Computed values

Q: What does DFT (r2SCAN) give for V2WCr3 (Cmmm, No. 65)?
A: The unit cell volume is 158.0 Å³ and the number of formula units Z is 2.

Task: estimate the r2SCAN+rVV10 result for Zr2BrCl5 (Amm2).
Answer: unit cell volume (16 atoms) 435.0 Å³